When orthorhombic CaHfO3 (space group Pnma) is calculated with r2SCAN, the bulk modulus is 170 GPa.
When hexagonal CsCdP (space group No. 194) (elements: metals) is calculated with r2SCAN, the energy of the cheapest swap of two unlike atoms is 2.62 eV.
When hexagonal Ti₃ZnC₂ (space group No. 194) is calculated with PBEsol, the shear modulus is 89 GPa and the Young's modulus is 224 GPa.
We ran r2SCAN on tetragonal ScHf₂ZnN (space group No. 123) and found that its bulk modulus is 147 GPa.
We ran r2SCAN on orthorhombic NbNi₂Ir (space group No. 59) and found that its volume is 13.1 Å³ per atom.
We ran r2SCAN+rVV10 on rhombohedral Bi₂GeSe₄ (space group No. 166) and found that its shear modulus is 24 GPa and its Young's modulus is 60 GPa.
When a gallium-site vacancy in defect chalcopyrite zinc gallium telluride (site 2b at 0 0 0.5) is calculated with r2SCAN+rVV10 with HSE06 band edges, the transition level above valence band (-2/-3) is 1.22 eV and the transition level below conduction band (-2/-3) is 0.59 eV.
When RbSiH3 (space group P21/m) is calculated with r2SCAN, the rms displacement at 298 K (H, a) is 0.241 Å, the rms displacement at 298 K (H, b) is 0.223 Å and the rms displacement at 298 K (H, c) is 0.234 Å.
When orthorhombic LaMnN₂(100) (space group No. 59) (outermost layer LaMnN₂, subsurface LaMnN₂) is calculated with r2SCAN, the surface energy is 1.49 J/m².
When Sr₂YMoO₆ double perovskite is calculated with r2SCAN+U, the elastic constant (C11) is 225 GPa, the elastic constant (C12) is 122 GPa, the elastic constant (C13) is 96.6 GPa, the elastic constant (C22) is 218 GPa, the elastic constant (C23) is 86.9 GPa and the elastic constant (C33) is 246 GPa.
When C16H15NO (space group P1) is calculated with r2SCAN+rVV10, the electron density of states mass is 2.9 m_e, the effective density of conduction states at 300 K is 1.2e+20 per cm³, the distance to the next conduction band is 0.04 eV, the hole mass is 4.0 m_e, the hole density of states mass is 6.2 m_e and the effective density of valence states at 300 K is 3.9e+20 per cm³.
When Nb on W's site in ZnWN2 (space group P63/mmc) is calculated with HSE06, the transition level above valence band (0/-1) is 0.01 eV and the transition level below conduction band (0/-1) is 0.95 eV.
When rhombohedral triniobium octabromide (space group No. 166) is calculated with r2SCAN+rVV10, the mean electron effective mass is 7.20 electron masses.
When tetragonal Hg₃SeTe₂ (space group No. 119) (at 2 GPa) is calculated with B3LYP, the calculated band gap is 0.26 eV.
We ran HSE06 on orthorhombic Ra₂PoF₈ (space group No. 44) and found that its calculated least direct gap is 6.65 eV, its calculated band gap with spin-orbit coupling is 5.14 eV and its calculated least direct gap with spin-orbit coupling is 5.20 eV.
When MoC (101̄1) with a Tl (0001) overlayer is calculated with r2SCAN+rVV10, the work of separation is 1.73 J/m², the work of adhesion (at most twice the metal's surface energy) is 0.94 J/m², the contact angle is 0 degrees and the spacing is 2.56 Å.